r2SCAN run on BaErAgS3 (C2/m) finished: mean atoms-in-molecules (AIM) basin volume for Ag = 21.1 Å³, mean atoms-in-molecules (AIM) basin volume for Ba = 25.9 Å³, mean atoms-in-molecules (AIM) basin volume for Er = 15.0 Å³, mean atoms-in-molecules (AIM) basin volume for S = 28.2 Å³
r2SCAN run on Pt12AgZn3 (P4/mmm) finished: mean atoms-in-molecules (AIM) basin volume for Pt = 16.5 Å³, mean atoms-in-molecules (AIM) basin volume for Ag = 13.3 Å³, mean atoms-in-molecules (AIM) basin volume for Zn = 9.7 Å³
r2SCAN run on La2Pd2Ge (Immm) finished: mean atoms-in-molecules (AIM) basin volume for La = 22.2 Å³, mean atoms-in-molecules (AIM) basin volume for Pd = 22.1 Å³, mean atoms-in-molecules (AIM) basin volume for Ge = 25.1 Å³
r2SCAN run on SrZn2Ga3 (P6/mmm) finished: mean atoms-in-molecules (AIM) basin volume for Sr = 19.6 Å³, mean atoms-in-molecules (AIM) basin volume for Zn = 17.0 Å³, mean atoms-in-molecules (AIM) basin volume for Ga = 21.2 Å³
r2SCAN+rVV10 run on Rb2Ag2USe4 (C2/m) finished: mean atoms-in-molecules (AIM) basin volume for Rb = 27.7 Å³, mean atoms-in-molecules (AIM) basin volume for Ag = 20.2 Å³, mean atoms-in-molecules (AIM) basin volume for U = 20.8 Å³, mean atoms-in-molecules (AIM) basin volume for Se = 33.5 Å³
r2SCAN run on HfMoFe4 (F-43m) finished: mean atoms-in-molecules (AIM) basin volume for Hf = 13.3 Å³, mean atoms-in-molecules (AIM) basin volume for Mo = 17.6 Å³, mean atoms-in-molecules (AIM) basin volume for Fe = 13.0 Å³
r2SCAN run on Ta2RhAl3 (P63/mmc) finished: mean atoms-in-molecules (AIM) basin volume for Ta = 17.7 Å³, mean atoms-in-molecules (AIM) basin volume for Rh = 26.6 Å³, mean atoms-in-molecules (AIM) basin volume for Al = 8.8 Å³
r2SCAN run on Zr11Os4 (Fm-3m) finished: mean atoms-in-molecules (AIM) basin volume for Zr = 16.4 Å³, mean atoms-in-molecules (AIM) basin volume for Os = 31.3 Å³
r2SCAN+rVV10 run on C12H10Mn2N4O10 (P21/c) finished: mean atoms-in-molecules (AIM) basin volume for Mn = 10.5 Å³, mean atoms-in-molecules (AIM) basin volume for C = 7.8 Å³, mean atoms-in-molecules (AIM) basin volume for O = 16.5 Å³, mean atoms-in-molecules (AIM) basin volume for N = 14.2 Å³, mean atoms-in-molecules (AIM) basin volume for H = 4.0 Å³
r2SCAN run on Na2SrSn4 (C2/c) finished: mean atoms-in-molecules (AIM) basin volume for Na = 11.1 Å³, mean atoms-in-molecules (AIM) basin volume for Sr = 21.8 Å³, mean atoms-in-molecules (AIM) basin volume for Sn = 42.0 Å³
r2SCAN run on Ba2Cu5Al5 (Amm2) finished: mean atoms-in-molecules (AIM) basin volume for Ba = 26.6 Å³, mean atoms-in-molecules (AIM) basin volume for Cu = 22.3 Å³, mean atoms-in-molecules (AIM) basin volume for Al = 12.9 Å³
r2SCAN+U run on InNpO4 (Cmmm) finished: mean atoms-in-molecules (AIM) basin volume for In = 11.9 Å³, mean atoms-in-molecules (AIM) basin volume for Np = 15.2 Å³, mean atoms-in-molecules (AIM) basin volume for O = 13.8 Å³
r2SCAN run on BaY2Ag3 (P4/mmm) finished: mean atoms-in-molecules (AIM) basin volume for Ba = 29.2 Å³, mean atoms-in-molecules (AIM) basin volume for Y = 17.4 Å³, mean atoms-in-molecules (AIM) basin volume for Ag = 31.9 Å³
r2SCAN run on La2Zn2Ge (C2/m) finished: mean atoms-in-molecules (AIM) basin volume for La = 25.7 Å³, mean atoms-in-molecules (AIM) basin volume for Zn = 23.9 Å³, mean atoms-in-molecules (AIM) basin volume for Ge = 27.1 Å³
r2SCAN run on rutile PtO2 finished: mean atoms-in-molecules (AIM) basin volume for Pt = 12.3 Å³, mean atoms-in-molecules (AIM) basin volume for O = 10.2 Å³
r2SCAN run on CeIr2P2 (P4/nmm) finished: mean atoms-in-molecules (AIM) basin volume for Ce = 18.1 Å³, mean atoms-in-molecules (AIM) basin volume for Ir = 18.3 Å³, mean atoms-in-molecules (AIM) basin volume for P = 14.0 Å³